Y₃Ag₃Ga₈(0 1 1) (Immm, #71), terminated by Ga over YAg and, on the other side, terminated by Ga over Ga and Y
functional: r2SCAN
mean surface energy: 1.08 J/m²
mean tensile surface stress averaged over directions: 1.5 N/m

Cu₂MgIn₂S₅(2 0 -1) (Cm, #8), terminated by a half layer of Cu over S and In and, on the other side, terminated by a half layer of Cu over S
functional: r2SCAN
mean surface energy: 0.65 J/m²
mean tensile surface stress averaged over directions: 0.3 N/m

AgAl₅S₈(3 1 1) (F-43m, #216), terminated by Al over 2 S and, on the other side, terminated by S over S, Al and 2 Al
functional: r2SCAN
mean surface energy: 0.49 J/m²
mean tensile surface stress averaged over directions: 0.5 N/m

Ce₅C₆Br₃(2 0 -1) (C2/m, #12), terminated by Ce over C and, on the other side, terminated by Br over Br
functional: r2SCAN
mean surface energy: 0.60 J/m²
mean tensile surface stress averaged over directions: 0.2 N/m

Hf3SiO8 (P-43m), (111) surface, ending in O over 3 O and Hf3Si and, on the other side, ending in 3 O over O and Hf3Si
functional: r2SCAN
mean surface energy: 1.38 J/m²
filled surface states above valence top: 0.94 eV
mean tensile surface stress averaged over directions: 2.8 N/m

MgZnSe₂(10-14) (R3m, #160), terminated by a half layer of MgZn over 2 Se
functional: r²SCAN+rVV10
mean surface energy: 0.79 J/m²
filled surface states above valence top: 0.39 eV
mean tensile surface stress averaged over directions: 0.0 N/m

Zr₃TiZn₈(0001) (R3m, #160), terminated by Zr over Zn and, on the other side, terminated by 3 Zn over Zr, Zn and Ti
functional: r2SCAN
mean surface energy: 1.70 J/m²
mean tensile surface stress averaged over directions: 1.6 N/m

Y8Si11 (Imm2), (013) surface, ending in half a plane of Si over Y and, on the other side, ending in half a plane of Si over Y and Si
functional: r2SCAN
mean surface energy: 1.26 J/m²
mean tensile surface stress averaged over directions: 0.9 N/m

LaTiGe₃(0001) (P6₃/mmc, #194), terminated by Ti over LaGe₃ and, on the other side, terminated by LaGe₃ over Ti
functional: r2SCAN
mean surface energy: 1.30 J/m²
mean tensile surface stress averaged over directions: 0.3 N/m

Sc₂RuZn₃(0001) (R-3m, #166), terminated by Sc over Ru and, on the other side, terminated by 3 Zn over Sc
functional: r2SCAN
mean surface energy: 1.76 J/m²
mean tensile surface stress averaged over directions: 1.8 N/m

Sr4YIn5 (P4/mmm), (001) surface, ending in Sr over In, Sr, In, Sr and In and, on the other side, ending in In over Y
functional: r2SCAN
mean surface energy: 0.78 J/m²
mean tensile surface stress averaged over directions: 0.5 N/m

Y₂CdGe₂(1 0 0) (P4/mbm, #127), terminated by Cd over Ge and, on the other side, terminated by Ge over Y
functional: r2SCAN
mean surface energy: 1.14 J/m²
mean tensile surface stress averaged over directions: 0.7 N/m

CaNiZnSi₂(0 0 1) (I-4m2, #119), terminated by a half layer of Si over Ca and, on the other side, terminated by a half layer of Si over NiZn
functional: r2SCAN
mean surface energy: 1.46 J/m²
mean tensile surface stress averaged over directions: 1.1 N/m

Ti₈S₃(0 0 1) (C2/m, #12), terminated by S (out of Ti₂S) over Ti and, on the other side, terminated by 2 Ti (out of Ti₂S) over S
functional: r2SCAN
mean surface energy: 1.65 J/m²
mean tensile surface stress averaged over directions: 0.4 N/m

HgCdSe₂(0 1 0) (Pmn2₁, #31), terminated by a half layer of HgSe over HgSe and, on the other side, terminated by a half layer of HgSe over CdSe
functional: r²SCAN+rVV10
mean surface energy: 0.41 J/m²
mean tensile surface stress averaged over directions: 0.2 N/m

CaCuRhO₄(1 0 1) (Imma, #74), terminated by Cu over Ca and, on the other side, terminated by Ca over O
functional: r2SCAN
mean surface energy: 1.04 J/m²
mean tensile surface stress averaged over directions: 0.7 N/m